We ran r2SCAN on B2NP (I-42d) (-3.6% biaxial strain in the (001) plane) and found that its strain perpendicular to the (001) plane is 1.707 %.
We ran r2SCAN on tetragonal HfAg2LiNaS4 (P-42m) ((001)-plane biaxial strain: -2%) and found that its strain perpendicular to the (001) plane is 1.318 %.
We ran HSE06 on chalcopyrite ZnSiP2 (I-42d) ((001)-plane biaxial strain: +1.6%) and found that its strain perpendicular to the (001) plane is -1.517 %.
We ran r2SCAN on tetragonal TlPd2Pt (P4/mmm) ((001)-plane biaxial strain: +1.6%) and found that its strain perpendicular to the (001) plane is -2.417 %.